Computed values

Formula; Space group; Theory; Result
titanium aluminum carbide (Ti2Al2C3); C2/m, #12; MACE-MPA-0 (machine-learned potential); cell volume V (Z = 2) 161.1 Å³
Ge5TeSe4; Pm, #6; r2SCAN meta-GGA; "unit-cell volume 520.4 Å³; number of atoms in the cell 20"
NaMnVO4; Pnma; r²SCAN+rVV10; "conventional cell volume 337.1 Å³; number of formula units Z 4; volume per atom 12.04 Å³"
hafnium zirconium rhodium phosphide (HfZrRh2P2); R3m, #160; r2SCAN meta-GGA; "unit-cell volume (hexagonal axes) 314.7 Å³; number of formula units Z 3"